Calculated properties

C7H7FO4 (space group P-1) was studied in HSE06+D3, where its computed band-gap energy equals 3.70 eV.
The (010) surface plane of TiBi2 (space group Fddd) (terminated by a half-occupied layer of Ti2Bi2, with Bi beneath) was studied in r2SCAN, where its WF equals 3.97 eV.
Within PBEsol, a titanium substitutional on europium in orthorhombic europium(III) fluoride (25% Ti-doped) is found to have a cell parameter a of 6.153 Å, a cell length b of 6.868 Å, a lattice parameter c of 4.686 Å, an average distance from the impurity site to the 9 nearest atoms of 2.160 Å and an atomic volume change ΔΩ/Ω0 of -1.485 %.
Rb4CdCl6 (space group R-3c) was studied in r2SCAN, where its density equals 3.15 g/cm^3, its energy relative to competing phases equals -17 meV atom⁻¹ and its E_coh equals 3.10 eV atom⁻¹.